DFT results

With DFT-r2SCAN, we obtain for Y2Ni5Pt5 (Pmmm) a unit-cell volume (Z = 1) of 189.1 Å³ and a volume per atom of 15.76 Å³.
With DFT-HSE06, we obtain for Zn₃HgBe₃Se₇ (R3m) a unit cell volume (hexagonal axes, Z = 3) of 891.2 Å³.
With DFT-r2SCAN, we obtain for AlHfMn₂ (Fm3̄m) a unit cell volume (16 atoms) of 248.5 Å³ and a volume per atom of 15.53 Å³.
With DFT-r2SCAN, we obtain for Ba2In2SnN4 (P4/mmm) a unit cell volume (Z = 1) of 216.9 Å³.